Calculated properties

Crystal & Space group & experiment & Theory & Remark & Result \\
\hline
C34H30N4O2 & #2 & - & r2SCAN+rVV10 & - & energy above hull 167 meV/atom; cohesive energy 5.17 eV/atom; density 1.36 g/cm³ \\
Fr3NaLi2(BO3)2 & #2 & - & DFT-r2SCAN & - & energy above hull 0.0 meV/atom; density 5.52 g/cm³; formation energy with spin-orbit coupling -2.168 eV/atom \\
C18H18O5 & C2 & - & r2SCAN+rVV10 & - & energy above hull 228 meV/atom; cohesive energy 4.98 eV/atom; density 1.45 g/cm³ \\
Li2HgZnCl6 & #146 & - & DFT-r2SCAN & - & energy above hull 51 meV/atom; cohesive energy 2.72 eV/atom; density 3.95 g/cm³; formation energy with spin-orbit coupling -1.430 eV/atom \\
Cs3Pr2PmSe6 & C2/m & - & r2SCAN+rVV10 & 4f levels left out & energy above hull 2 meV/atom; density 5.23 g/cm³ \\
Rb3NaAg2Bi2 & Pm & - & r2SCAN+rVV10 & - & energy above hull 31 meV/atom; cohesive energy 2.23 eV/atom; density 5.30 g/cm³; formation energy with spin-orbit coupling -0.339 eV/atom \\
Rb3Dy2YS6 & #12 & - & r2SCAN+rVV10 & 4f levels left out & energy above hull 0.0 meV/atom; density 4.44 g/cm³ \\
BaMgRu2O8 & #147 & - & DFT-r2SCAN & - & energy above hull 95 meV/atom; cohesive energy 4.91 eV/atom; density 4.39 g/cm³ \\
Na2TlRuCl8 & #10 & - & r2SCAN+rVV10 & - & energy above hull 40 meV/atom; cohesive energy 3.11 eV/atom; density 3.64 g/cm³; formation energy with spin-orbit coupling -1.281 eV/atom \\
MgCl2·2H2O & #12 & - & r2SCAN+rVV10 & - & energy above hull 0.0 meV/atom; cohesive energy 3.68 eV/atom; density 1.99 g/cm³ \\
BaSrLaBiO6 & #16 & - & DFT-r2SCAN & - & energy above hull 25 meV/atom; cohesive energy 5.28 eV/atom; density 6.68 g/cm³; formation energy with spin-orbit coupling -2.526 eV/atom \\
Fr4Sb2Se5 & Cm & - & r2SCAN+rVV10 & - & energy above hull 33 meV/atom; density 5.20 g/cm³; formation energy with spin-orbit coupling -0.964 eV/atom \\
CsPBr3 & #2 & - & r2SCAN+rVV10 & - & energy above hull 78 meV/atom; cohesive energy 2.74 eV/atom; density 3.84 g/cm³ \\
Cs2KGdBr6 & #225 & - & r2SCAN+rVV10 & - & energy above hull 26 meV/atom; cohesive energy 3.66 eV/atom; density 3.92 g/cm³ \\
TlAsOF4 & #14 & - & DFT-r2SCAN & - & energy above hull 0.0 meV/atom; cohesive energy 3.70 eV/atom; density 5.65 g/cm³; formation energy with spin-orbit coupling -2.054 eV/atom \\
NaLi2CeBi2 & P-3m1 & - & r2SCAN+rVV10 & - & energy above hull 0.0 meV/atom; cohesive energy 3.11 eV/atom; density 6.52 g/cm³; formation energy with spin-orbit coupling -0.790 eV/atom \\
Fr2ThF7 & C2/c & - & DFT-r2SCAN & - & energy above hull 15 meV/atom; density 6.69 g/cm³; formation energy with spin-orbit coupling -3.430 eV/atom \\
gadolinium tungstate & #32 & Gd2W3O12 (C2/c): density 7470 kg/m³, formation enthalpy -4607 kJ/mol (298 K) & DFT-r2SCAN & - & energy above hull 23 meV/atom; cohesive energy 6.70 eV/atom; density 5.98 g/cm³; formation energy with spin-orbit coupling -2.804 eV/atom \\
diindium tritelluride & #9 & In2Te3 (F-43m): cohesive energy 2.72 eV per atom (heats of formation), density 5.8 g/cm³, formation enthalpy -191.7 kJ/mol & r2SCAN+rVV10 & - & energy above hull 7 meV/atom; cohesive energy 2.97 eV/atom; density 5.63 g/cm³; formation energy with spin-orbit coupling -0.409 eV/atom \\
C13H16N4O2 & #18 & - & r2SCAN+rVV10 & - & energy above hull 162 meV/atom; cohesive energy 4.83 eV/atom; density 1.43 g/cm³ \\
MgMn6O12 & #9 & - & r2SCAN+U & - & energy above hull 25 meV/atom; density 4.61 g/cm³ \\
C8H13NO7 & P-1 & - & r2SCAN+rVV10 & - & energy above hull 161 meV/atom; cohesive energy 4.64 eV/atom; density 1.64 g/cm³ \\
Cs2Ba2TeO6 & C2/m & - & DFT-r2SCAN & - & energy above hull 69 meV/atom; cohesive energy 4.26 eV/atom; density 5.14 g/cm³; formation energy with spin-orbit coupling -2.009 eV/atom \\
C7H6ClFO3S & #14 & - & r2SCAN+rVV10 & - & energy above hull 292 meV/atom; cohesive energy 4.74 eV/atom; density 1.77 g/cm³ \\